Calculated properties

At the HSE06 level, TlAg<sub>16</sub>Ga<sub>7</sub>B<sub>8</sub>Se<sub>32</sub> [No. 82] shows a ΔE<sub>f</sub> of -0.3 eV/atom.